Calculated properties

cubic Ir(111)/tetragonal RuO2(101) by r²SCAN+rVV10 -> interfacial work of separation 2.57 J m-2, minimum interfacial distance 1.98 angstrom, contact potential 0.295 eV
YHO (R-3m, no. 166) by vdW-DF3-opt2 -> crystal density 4.67 g cm⁻³, energy above the convex hull of competing phases 19 meV atom⁻¹